DFT results

## orthorhombic AgC2N3(0 0 1) slab in Pnma, top layer N, then CN and AgC
r2SCAN+rVV10 results
filled surface states above valence top: 0.24 eV
tensile surface stress averaged over directions: 0.1 N/m

## orthorhombic Ag8SiS6 in Pna21
r2SCAN meta-GGA results
energy above hull: 0.0 meV/atom
cohesive energy: 3.32 eV/atom
density: 6.05 g/cm³
lab value: density = 6.21 g/cm³ (theoretical density from lattice parameters)

## rhombohedral MgLaSc2Pd4(11-20) slab in R-3m, 6.8 Å film
r2SCAN meta-GGA results
work function: 3.51 eV

## monoclinic Ca2Mg3Pt2Sn in Cm
r2SCAN meta-GGA results
mean Bader basin volume (Ca): 15.1 Å³
mean Bader basin volume (Mg): 10.8 Å³
mean Bader basin volume (Pt): 42.4 Å³
mean Bader basin volume (Sn): 32.9 Å³

## orthorhombic CsMnZrF7 in Cmcm
r2SCAN+U results
mean electron mass: 15.00 m_e

## Si(111) on a SrAu2O4(110) substrate
r2SCAN+rVV10 with HSE06 band edges results
valence offset (film less substrate): 1.32 eV
conduction offset (film less substrate): -0.696 eV

## tetragonal BaAgIn2Ge in I4mm
r2SCAN meta-GGA results
absorption of a small sphere in water (400 to 700 nm): 12 μm²/μm³
absorption of a small sphere in water (700 to 1350 nm): 5.4 μm²/μm³

## monoclinic NbP2 in C2/m, +3.6% uniaxial strain along [010], other dimensions held
AM05 results
calculated band gap: 0.00 eV

## ScInO3 in R-3, Sn on In's site, in the growth that favours it most
r2SCAN with HSE06 band edges results
formation energy with Fermi level at valence band top (charge +1): -3.23 eV
formation energy with Fermi level at valence band top (charge -1): 5.44 eV

## orthorhombic MgZnSe2 in Pmc21, at 300 K
r2SCAN+rVV10 results
cubic forces at classical thermal displacements percent of harmonic: 22
four phonon percent of heat carrying phonons scattering: 17
tunnelling percent of conductivity: 1

## orthorhombic AgIn2SbTe2 in Cmc21, O_{Sb} defect
r2SCAN+rVV10 with HSE06 band edges results
remark: further charges may be stable
zero phonon line (hole capture at charge 0): 0.28 eV
relaxation energy (hole capture at charge 0): 0.13 eV
mean phonon energy (hole capture at charge 0): 20 meV
classical barrier to nonradiative capture (hole capture at charge 0): 0.04 eV

## rhombohedral AuSn2Sb in R3m
HSE06 hybrid DFT results
calculated band gap with spin-orbit coupling: 0.00 eV